Computed values

Compound	Theory	Energy lowering from the delocalized to the self-trapped state [eV]	Hopping barrier [eV]	Optical depth of the trap [eV]	Residual energy after hole removal [eV]
excess hole in strained MgO (ε = +0.5%, 0%)	HSE with exact exchange tuned to Koopmans' condition for each design	0.358	0.0932	1.75	0.000